First-principles data

At the r²SCAN level, Mg2ZnCd2S2Te3 (space group No. 8) shows a mean distance from Cd to its 4 nearest neighbours of 2.728 Å and a mean distance from Zn to its 4 nearest neighbours of 2.491 Å.